Task: estimate the r2SCAN result for Ba(OH)Cl (space group Pnma).
Answer: shear modulus 13.4 GPa, Young's modulus 36.3 GPa, Poisson ratio 0.35, density 4.34 g/cm³, hydrostatic bulk modulus 39.0 GPa and universal anisotropy index 5.9

Task: estimate the r2SCAN result for Au₅Ca₆Sn (space group Immm).
Answer: interband ε2 (0.5 eV) 46, interband ε2 (0.75 eV) 39, interband ε2 (1 eV) 37, interband ε2 (1.25 eV) 26, interband ε2 (1.5 eV) 11 and interband ε2 (2 eV) 5.0

Task: estimate the r2SCAN result for a neutral Mn vacancy in Mn6AlSi (space group C2/m) (Mn-rich).
Answer: defect formation energy 1.5 eV

Q: What does r2SCAN+rVV10 give for Fr2LiSbCl6 (space group Fm-3m)?
A: The volume is 29 Å³ per atom.

Q: What does r2SCAN give for Fe₂MgY₆ (space group Immm)?
A: The plasma frequency is 1.66 eV, the rms Fermi velocity is 1.67 ×10⁵ m/s, the resistivity times mean free path is 32.8 ×10⁻¹⁶ Ω m², the lowest plasma frequency is 1.38 eV, the highest plasma frequency is 2.04 eV and the resistivity times mean free path along best axis is 23.4 ×10⁻¹⁶ Ω m².

Q: What does r2SCAN give for LaBO₃ (lanthanum borate) (space group Cmcm) (temperature: 300)?
A: The free path beyond which half of the heat is carried at 300 K by the Boltzmann equation in r2SCAN is 1.4 nm.

Task: estimate the r2SCAN result for Cu₅PtZn₆ (space group Immm).
Answer: absorption of a small sphere in water (400 to 700 nm) 27 μm²/μm³ and absorption of a small sphere in water (700 to 1350 nm) 0.99 μm²/μm³

Q: What does r2SCAN give for O₁₂P₄Sb (space group P2₁)?
A: The energy above hull is 73 meV/atom, the cohesive energy is 4.96 eV/atom, the density is 2.87 g/cm³ and the formation energy with spin-orbit coupling is -2.005 eV/atom.

Q: What does optPBE-vdW give for bismuth replacing arsenic (site 1 of 2) in As₃Sc₄Te (space group P6₃/mmc) (4.17% Bi substitution)?
A: The density of states within about 0.4 eV of the Fermi level is 0.326 states/eV per atom.

Q: What does r2SCAN give for ThNCl (space group P4/nmm)?
A: The field gradient Vzz (Th) is 22.3 ×10²¹ V/m², the field gradient's asymmetry (Th) is 0.00, the quadrupole coupling size (Th) is 1674 MHz, the highest NQR line (Th) is 502 MHz, the field gradient Vzz (N) is 0.51 ×10²¹ V/m² and the field gradient's asymmetry (N) is 0.00.

Task: estimate the r2SCAN+rVV10 result for Ba₃OSb (space group Cmcm).
Answer: field gradient Vzz (Sb) -2.19 ×10²¹ V/m², field gradient's asymmetry (Sb) 0.63, quadrupole coupling size (Sb) 28.7 MHz, highest NQR line (Sb) 8.08 MHz, field gradient Vzz (O) -0.54 ×10²¹ V/m² and field gradient's asymmetry (O) 0.60

Measurements on CaMoO4 (I41/a) find a thermal conductivity of 3.97 W/(m K) (298 K).
Task: estimate the Boltzmann equation in PET-MAD, on a structure that the potential relaxed and DFT didn't result for scheelite-type CaMoO4 (space group I41/a) (temperature: 300).
Answer: mean lattice thermal conductivity at 300 K by the Boltzmann equation in a learned potential 3.49 W/(m K), lattice thermal conductivity in its best direction at 300 K by the Boltzmann equation in a learned potential 3.65 W/(m K), lattice thermal conductivity in its worst direction at 300 K by the Boltzmann equation in a learned potential 3.16 W/(m K), ratio of the best direction's lattice thermal conductivity to the worst's at 300 K by the Boltzmann equation in a learned potential 1.16, mean lattice thermal conductivity with one isotope of each element at 300 K by the Boltzmann equation in a learned potential 3.54 W/(m K) and mean width of the phonons, as a share of their frequency, at 300 K by the Boltzmann equation in a learned potential 2.48 %

Q: What does a learned potential give for amorphous Mg50Si40Ta10 oxynitride with 35% N?
A: The density is 3.646 g/cm³, the number density is 82.612 atoms/nm³ and the mean coordination of the cations is 4.533.

Task: estimate the r2SCAN result for LaPtSi₂ (space group Cmcm).
Answer: density 8.23 g/cm³, energy above competing phases -23 meV/atom, cohesive energy 5.84 eV/atom and states at Fermi level 0.33 per eV per atom

Q: What does r2SCAN give for CaIn₉Y₂ (space group P4/mmm)?
A: The interband ε2 (3 eV) is 8.7 and the interband ε2 (5 eV) is 6.4.

Task: estimate the r2SCAN+U+rVV10 result for CoI₆Ti (space group C2/m).
Answer: energy of formation -0.5 eV per atom

Q: What does r2SCAN+rVV10 give for Br₂F₄Rb₂Sn (space group I4/mmm)?
A: The nearest neighbours (Sn–F) is 1.99 Å, the nearest neighbours (Sn–Br) is 2.56 Å and the nearest neighbours (Rb–F) is 3.28 Å.

Q: What does r2SCAN+rVV10 give for monoclinic LuTaO₄(010) covered by M'-GdTaO₄(010)?
A: The work of separation is 2.11 J/m², the shortest distance across is 2.29 Å and the interface dipole is -0.376 eV.

Q: What does r2SCAN+rVV10 give for FeIn₂Se₄ (iron indium selenide) (space group I-42m)?
A: The energy above hull is 14 meV/atom, the cohesive energy is 3.58 eV/atom and the density is 5.25 g/cm³.

Task: estimate the r2SCAN+U result for BaCo2(PO4)2 (space group P-3).
Answer: mean electron mass 8.70 electron masses

Task: estimate the PBEsol result for In2GaAlSbP3 (space group P1).
Answer: hole mass (harmonic mean over directions) 0.147 m_e, shear modulus (Hill average) 35.08 GPa, Young's modulus (Hill average) 89.62 GPa, highest zone-centre vibration of the computed cell 414.8 cm⁻¹, energy of mixing from In2GaAlP4 and In2GaAlSb4 in the I-4 structure 31.77 meV/atom and Poisson's ratio (Hill average) 0.277

Q: What does r2SCAN + spin-orbit coupling give for CuLaN₄Zr₂ (space group Cmcm)?
A: The valence spin splitting is 0.00 meV, the valence spin splitting coefficient α is 0.00 eV Å, the conduction spin splitting is 0.00 meV and the conduction spin splitting coefficient α is 0.00 eV Å.

Q: What does r2SCAN+U+rVV10 give for MnF₄ (manganese tetrafluoride) (space group Pnma)?
A: The electrons per atom (filled shells, Mn 3d) is 4.6, the band centre from the valence band top (filled shells, Mn 3d) is -3.67 eV, the electrons per atom (filled shells, F 2p) is 5.5 and the band centre from the valence band top (filled shells, F 2p) is -2.51 eV.

Task: estimate the r2SCAN result for BCr₂Pt₆ (space group Fm-3m).
Answer: bulk modulus 223 GPa

Task: estimate the r2SCAN with HSE06 band edges result for a germanium-on-magnesium antisite defect in clinopyroxene CaGe₂MgO₆ (remark: further charges may be stable).
Answer: zero phonon line (hole capture at charge 0) 3.56 eV, relaxation energy (hole capture at charge 0) 1.29 eV, mean phonon energy (hole capture at charge 0) 59 meV, lower bound on the Huang Rhys factor (hole capture at charge 0) 21.9, classical barrier to nonradiative capture (hole capture at charge 0) 1.00 eV and emission peak if radiative (hole capture at charge 0) 2.27 eV

Q: What does HSE06 give for SrLa4Al4TiO15 (space group Pmma)?
A: The calculated band gap with spin-orbit coupling is 3.74 eV.

Task: estimate the Boltzmann equation in r2SCAN+rVV10 result for ordered CdTe₀.₂₅Se₀.₇₅ (space group I-42m) (temperature: 300).
Answer: mean lattice thermal conductivity at 300 K by the Boltzmann equation in r2SCAN 3.86 W/(m K), lattice thermal conductivity in its worst direction at 300 K by the Boltzmann equation in r2SCAN 3.84 W/(m K), ratio of the best direction's lattice thermal conductivity to the worst's at 300 K by the Boltzmann equation in r2SCAN 1.01, mean width of the phonons, as a share of their frequency, at 300 K by the Boltzmann equation in r2SCAN 2.94 % and share of the lattice thermal conductivity that is tunnelling between modes at 300 K by the Boltzmann equation in r2SCAN 3.44 %

Q: What does r2SCAN+rVV10 give for As₂CdMgRb₂ (space group P-4m2)?
A: The energy above hull is 0.0 meV/atom, the cohesive energy is 2.52 eV/atom and the density is 4.46 g/cm³.

Q: What does r2SCAN give for Cu₂InTi (space group P6₃/mmc)?
A: The mean Bader basin volume (Cu) is 15.4 Å³, the mean Bader basin volume (Ti) is 11.5 Å³ and the mean Bader basin volume (In) is 19.4 Å³.

Q: What does r2SCAN+rVV10 give for BaSrAs2 (space group P-62m)?
A: The energy above hull is 41 meV/atom, the cohesive energy is 3.83 eV/atom and the density is 4.68 g/cm³.

Q: What does r2SCAN+U give for Al₅Be₄Co₃O₁₆ (space group Pm)?
A: The bulk modulus is 239 GPa.

Q: What does r2SCAN give for As₂CaNi₂Y (space group P-3m1)?
A: The absorption of a small sphere in water (400 to 700 nm) is 25 μm²/μm³ and the absorption of a small sphere in water (700 to 1350 nm) is 8.7 μm²/μm³.